Simulation summary

Within r2SCAN+U shifted to the HSE06 gap, FeZrF6 in P-1 is found to have a long-wavelength index of refraction of 1.49, a clamped-ion dielectric permittivity ε(∞) of 2.22, an index of refraction n for 589 nm light of 1.50, a Δn(λ → ∞) of 0.020, an optical anisotropy Δn (589 nm) of 0.024 and an Abbe number of 49.
KPO3NH3 in P21/c, monoclinic was studied in r2SCAN shifted to the HSE06 gap, where its long-wavelength index of refraction equals 1.52, its clamped-ion dielectric permittivity ε(∞) equals 2.30, its index of refraction n for 589 nm light equals 1.53, its Δn(λ → ∞) equals 0.041, its optical anisotropy Δn (589 nm) equals 0.042 and its Abbe number equals 77.
BaCaPBr in R3m, rhombohedral was studied in r2SCAN+rVV10 shifted to the HSE06 gap, where its long-wavelength index of refraction equals 2.32, its clamped-ion dielectric permittivity ε(∞) equals 5.37, its index of refraction n for 589 nm light equals 2.64, its Δn(λ → ∞) equals 0.029, its optical anisotropy Δn (589 nm) equals 0.122 and its threshold energy for direct absorption of 1 per micrometer equals 2.23 eV.
Within r2SCAN shifted to the HSE06 gap, Na6Pb3P4S16 in R3m is found to have a long-wavelength index of refraction of 2.30, a clamped-ion dielectric permittivity ε(∞) of 5.28, an index of refraction n for 589 nm light of 2.42, a Δn(λ → ∞) of 0.056, an optical anisotropy Δn (589 nm) of 0.071 and an Abbe number of 14.
Within r2SCAN shifted to the HSE06 gap, RbTlOsF6 in P312, trigonal is found to have a long-wavelength index of refraction of 1.57, a clamped-ion dielectric permittivity ε(∞) of 2.46, an index of refraction n for 589 nm light of 1.62, a Δn(λ → ∞) of 0.047, an optical anisotropy Δn (589 nm) of 0.111 and a threshold energy for direct absorption of 1 per micrometer of 2.25 eV.
Ca3Ni3PdO8 in R-3m, rhombohedral was studied in r2SCAN+U shifted to the HSE06 gap, where its long-wavelength index of refraction equals 2.12, its clamped-ion dielectric permittivity ε(∞) equals 4.49, its index of refraction n for 589 nm light equals 2.20, its Δn(λ → ∞) equals 0.085, its optical anisotropy Δn (589 nm) equals 0.104 and its Abbe number equals 18.
Within r2SCAN+U shifted to the HSE06 gap, Na2Co(PO4)F in Pbcn is found to have a long-wavelength index of refraction of 1.58, a clamped-ion dielectric permittivity ε(∞) of 2.50, an index of refraction n for 589 nm light of 1.59, a Δn(λ → ∞) of 0.005, an optical anisotropy Δn (589 nm) of 0.005 and an Abbe number of 63.
SrMgH4 in Cmc21, orthorhombic was studied in r2SCAN shifted to the HSE06 gap, where its long-wavelength index of refraction equals 1.90, its clamped-ion dielectric permittivity ε(∞) equals 3.59, its index of refraction n for 589 nm light equals 1.96, its Δn(λ → ∞) equals 0.016, its optical anisotropy Δn (589 nm) equals 0.022 and its Abbe number equals 21.
AgCl2 in C2/m, monoclinic was studied in r2SCAN+rVV10 shifted to the HSE06 gap, where its long-wavelength index of refraction equals 2.84, its clamped-ion dielectric permittivity ε(∞) equals 8.05, its Δn(λ → ∞) equals 1.513, its optical anisotropy Δn (589 nm) equals 1.862, its threshold energy for direct absorption of 1 per micrometer equals 1.48 eV and its calculated onset energy in excess of the band gap Eg equals 0.05 eV.
Within r2SCAN+rVV10 shifted to the HSE06 gap, C13H10ClFO3S2 in P-1, triclinic is found to have a long-wavelength index of refraction of 1.88, a clamped-ion dielectric permittivity ε(∞) of 3.54, an index of refraction n for 589 nm light of 1.97, a Δn(λ → ∞) of 0.476, an optical anisotropy Δn (589 nm) of 0.583 and an Abbe number of 12.
Within r2SCAN+U shifted to the HSE06 gap, MnAl2O4 in Imma, orthorhombic is found to have a long-wavelength index of refraction of 1.80, a clamped-ion dielectric permittivity ε(∞) of 3.24, an index of refraction n for 589 nm light of 1.82, a Δn(λ → ∞) of 0.013, an optical anisotropy Δn (589 nm) of 0.016 and an Abbe number of 48. When MnAl2O4 (spinel, Fd-3m) is measured, the refractive index is 1.8 (at 589 nm).
Within r2SCAN shifted to the HSE06 gap, TeSO4 in Ima2, orthorhombic is found to have a long-wavelength index of refraction of 2.00, a clamped-ion dielectric permittivity ε(∞) of 4.01, an index of refraction n for 589 nm light of 2.06, a Δn(λ → ∞) of 0.219, an optical anisotropy Δn (589 nm) of 0.250 and an Abbe number of 22.
Within r2SCAN+U shifted to the HSE06 gap, Sr2CoRuO6 in C2/m, monoclinic is found to have a long-wavelength index of refraction of 2.58, a clamped-ion dielectric permittivity ε(∞) of 6.64, an index of refraction n for 589 nm light of 2.99, a Δn(λ → ∞) of 0.359, an optical anisotropy Δn (589 nm) of 0.849 and a threshold energy for direct absorption of 1 per micrometer of 2.43 eV.
Within r2SCAN shifted to the HSE06 gap, ZnSnSi2O6 in C2/c, monoclinic is found to have a long-wavelength index of refraction of 1.82, a clamped-ion dielectric permittivity ε(∞) of 3.33, an index of refraction n for 589 nm light of 1.87, a Δn(λ → ∞) of 0.093, an optical anisotropy Δn (589 nm) of 0.110 and an Abbe number of 25.
Within r2SCAN+rVV10 shifted to the HSE06 gap, K2GeSeS2 in C2/m, monoclinic is found to have a long-wavelength index of refraction of 2.02, a clamped-ion dielectric permittivity ε(∞) of 4.07, an index of refraction n for 589 nm light of 2.10, a Δn(λ → ∞) of 0.166, an optical anisotropy Δn (589 nm) of 0.198 and an Abbe number of 17.
Rb2BiF6 in P21/c, monoclinic was studied in r2SCAN shifted to the HSE06 gap, where its long-wavelength index of refraction equals 1.52, its clamped-ion dielectric permittivity ε(∞) equals 2.30, its index of refraction n for 589 nm light equals 1.54 and its Δn(λ → ∞) equals 0.014.
Within r2SCAN+rVV10 shifted to the HSE06 gap, Ba6TeS5 in C2/m is found to have a long-wavelength index of refraction of 2.15, a clamped-ion dielectric permittivity ε(∞) of 4.64, an index of refraction n for 589 nm light of 2.27, a Δn(λ → ∞) of 0.002, an optical anisotropy Δn (589 nm) of 0.003 and an Abbe number of 11.
ZrBrCl2 in Amm2, orthorhombic was studied in r2SCAN+rVV10 shifted to the HSE06 gap, where its long-wavelength index of refraction equals 2.96, its clamped-ion dielectric permittivity ε(∞) equals 8.76, its Δn(λ → ∞) equals 2.395, its optical anisotropy Δn (589 nm) equals 1.357, its threshold energy for direct absorption of 1 per micrometer equals 1.15 eV and its calculated onset energy in excess of the band gap Eg equals 0.18 eV.
Y2Ga3Al3(BO3)8 in P1, triclinic was studied in r2SCAN shifted to the HSE06 gap, where its long-wavelength index of refraction equals 1.74, its clamped-ion dielectric permittivity ε(∞) equals 3.03, its index of refraction n for 589 nm light equals 1.76, its Δn(λ → ∞) equals 0.074, its optical anisotropy Δn (589 nm) equals 0.076 and its Abbe number equals 73.
Within r2SCAN+rVV10 shifted to the HSE06 gap, C36H22F10 in P-1, triclinic is found to have a long-wavelength index of refraction of 2.14, a clamped-ion dielectric permittivity ε(∞) of 4.58, a Δn(λ → ∞) of 1.377, an optical anisotropy Δn (589 nm) of 3.059 and a threshold energy for direct absorption of 1 per micrometer of 2.27 eV.
Within r2SCAN+rVV10 shifted to the HSE06 gap, Ti3Sn5S12 in Pm is found to have a long-wavelength index of refraction of 3.33, a clamped-ion dielectric permittivity ε(∞) of 11.1, an index of refraction n for 589 nm light of 4.07, a Δn(λ → ∞) of 0.132, an optical anisotropy Δn (589 nm) of 0.197 and a threshold energy for direct absorption of 1 per micrometer of 1.13 eV.
Within r2SCAN+rVV10 shifted to the HSE06 gap, Al2SeSBr2 in Cm, monoclinic is found to have a long-wavelength index of refraction of 2.00, a clamped-ion dielectric permittivity ε(∞) of 4.00, an index of refraction n for 589 nm light of 2.05, a Δn(λ → ∞) of 0.089, an optical anisotropy Δn (589 nm) of 0.095 and an Abbe number of 27.
RbSiH in P21/m was studied in r2SCAN+rVV10 shifted to the HSE06 gap, where its long-wavelength index of refraction equals 2.55, its clamped-ion dielectric permittivity ε(∞) equals 6.49, its index of refraction n for 589 nm light equals 3.24, its Δn(λ → ∞) equals 0.742, its optical anisotropy Δn (589 nm) equals 1.934 and its threshold energy for direct absorption of 1 per micrometer equals 1.45 eV.
NbVS4 in Pm, monoclinic was studied in r2SCAN+rVV10 shifted to the HSE06 gap, where its long-wavelength index of refraction equals 3.71, its clamped-ion dielectric permittivity ε(∞) equals 13.8, its index of refraction n for 589 nm light equals 3.21, its Δn(λ → ∞) equals 0.678, its optical anisotropy Δn (589 nm) equals 0.743 and its threshold energy for direct absorption of 1 per micrometer equals 1.04 eV.
Within r2SCAN shifted to the HSE06 gap, Ca3Cu2Si4O14 in C2/c, monoclinic is found to have a long-wavelength index of refraction of 1.90, a clamped-ion dielectric permittivity ε(∞) of 3.62, an index of refraction n for 589 nm light of 2.02, a Δn(λ → ∞) of 0.166, an optical anisotropy Δn (589 nm) of 0.240 and a threshold energy for direct absorption of 1 per micrometer of 2.40 eV.
Within r2SCAN shifted to the HSE06 gap, NiScON in P4/mmm, tetragonal is found to have a long-wavelength index of refraction of 2.65, a clamped-ion dielectric permittivity ε(∞) of 7.03, an index of refraction n for 589 nm light of 2.89, a Δn(λ → ∞) of 0.083, an optical anisotropy Δn (589 nm) of 0.171 and a threshold energy for direct absorption of 1 per micrometer of 2.52 eV.
K2Na2Sb2F10·3H2O in Cmcm, orthorhombic was studied in r2SCAN shifted to the HSE06 gap, where its long-wavelength index of refraction equals 1.52, its clamped-ion dielectric permittivity ε(∞) equals 2.31, its index of refraction n for 589 nm light equals 1.54, its Δn(λ → ∞) equals 0.035, its optical anisotropy Δn (589 nm) equals 0.036 and its Abbe number equals 45.
Within r2SCAN+rVV10 shifted to the HSE06 gap, AsPSe3 in Ima2, orthorhombic is found to have a long-wavelength index of refraction of 2.37, a clamped-ion dielectric permittivity ε(∞) of 5.63, an index of refraction n for 589 nm light of 2.69, a Δn(λ → ∞) of 0.585, an optical anisotropy Δn (589 nm) of 0.896 and a threshold energy for direct absorption of 1 per micrometer of 2.24 eV.
WO3 in Cmcm, orthorhombic was studied in r2SCAN shifted to the HSE06 gap, where its long-wavelength index of refraction equals 2.23, its clamped-ion dielectric permittivity ε(∞) equals 4.98, its index of refraction n for 589 nm light equals 2.33, its Δn(λ → ∞) equals 0.154, its optical anisotropy Δn (589 nm) equals 0.199 and its Abbe number equals 16. When WO3 (P21/c) is measured, the refractive index is 2.3, the electronic permittivity is 5 (300 K) and the size of the birefringence is 0.42 (single crystal, 298 K, maximum birefringence, modified Chaulnes method).
Na4Ag2BiAs in Amm2, orthorhombic was studied in r2SCAN shifted to the HSE06 gap, where its long-wavelength index of refraction equals 3.32, its clamped-ion dielectric permittivity ε(∞) equals 11.0, its index of refraction n for 589 nm light equals 4.12, its Δn(λ → ∞) equals 0.777, its optical anisotropy Δn (589 nm) equals 1.677 and its threshold energy for direct absorption of 1 per micrometer equals 1.40 eV.
Within r2SCAN+rVV10 shifted to the HSE06 gap, C12H11NO4 in P-1, triclinic is found to have a long-wavelength index of refraction of 1.74, a clamped-ion dielectric permittivity ε(∞) of 3.02, an index of refraction n for 589 nm light of 1.78, a Δn(λ → ∞) of 0.312, an optical anisotropy Δn (589 nm) of 0.359 and an Abbe number of 24.
AgAsO4 in C2/c, monoclinic was studied in r2SCAN shifted to the HSE06 gap, where its long-wavelength index of refraction equals 2.14, its clamped-ion dielectric permittivity ε(∞) equals 4.57, its index of refraction n for 589 nm light equals 2.31, its Δn(λ → ∞) equals 0.347, its optical anisotropy Δn (589 nm) equals 0.408 and its Abbe number equals 7.5.